r²SCAN predicts that K$_2$IrH$_7$ in C2/c, No. 15 has a cohesive energy E$_c$ including the spin-orbit interaction of 2.81 eV per atom.

r²SCAN gives Sr$_2$Rh$_4$AuSn$_3$ in P$\bar{4}$m2, No. 115 a mean Sr Bader volume of 18.6 Å3, a mean Rh Bader volume of 22.8 Å3, a mean Au Bader volume of 23.5 Å3 and a mean Sn Bader volume of 21.9 Å3.

r2SCAN+rVV10 gives Ba$_2$SrInO in P4/mmm, No. 123 a worst-axis ρ$_{0λ}$ of 54.7 ×10⁻¹⁶ Ω m².

r2SCAN+U gives Ca2TiWO6 in P21/c a D$_{calc}$ of 5.83 g/cc and an energy relative to competing phases of 51 meV atom⁻¹.